Calculated properties

formula	space group	functional	result
CoFeO(PO4)	C2/c	r²SCAN	cell volume V (Z = 4) 350.4 Å³
zinc-blende gallium antimonide	-	PBE+D3	cell volume V (Z = 4) 236.9 Å³; volume per atom 29.61 Å³
Ba3Zr2S7	P42/mnm	HSEsol	cell volume V (48 atoms) 1247 Å³
orthorhombic MoGeSi	Fdd2	HSE	cell volume V (24 atoms) 337.5 Å³; volume per atom 14.06 Å³
MoCu2	Fd-3m	MS2	cell volume V (24 atoms) 300.4 Å³
tetragonal W-Ag-Zn compound WAg₅Zn₄	P4/mmm	r²SCAN	cell volume V (10 atoms) 156.3 Å³; volume per atom 15.63 Å³
orthorhombic BaTiO₃ (barium titanate)	C222₁	GGA-PBEsol	cell volume V 781.7 Å³; number of formula units Z 12
cubic Ba₂InSbO₆	Fm-3m	HSE	cell volume V (40 atoms) 566.4 Å³; volume per atom 14.16 Å³
LiLuZnP2	P3m1	r²SCAN	cell volume V (5 atoms) 88.65 Å³; volume per atom 17.73 Å³
orthorhombic Ni-Ag compound NiAg₂	Immm	GGA-PBE	cell volume V (6 atoms) 93.56 Å³
tetragonal ScSi₂NbO₈	I-4m2	GGA-PBEsol	cell volume V (24 atoms) 249.0 Å³
hexagonal Y-Ir-Zn-Al compound Y₃IrZn₂Al₃	P-62m	PET-OMat-S (machine-learned potential)	cell volume V 181.2 Å³; number of formula units Z 1
orthorhombic MgCdSSe	Pmm2	BEEF-vdW	cell volume V (4 atoms) 106.9 Å³
Pd6GeSi2	P-62m	HISS	cell volume V 127.9 Å³; number of atoms in the cell 9
4H-tin disulfide	-	SevenNet-l3i5+D3(BJ) (machine-learned potential)	cell volume V 137.3 Å³; number of formula units Z 2
beta-LiAl	Fd-3m	HSEsol	cell volume V (16 atoms) 251.0 Å³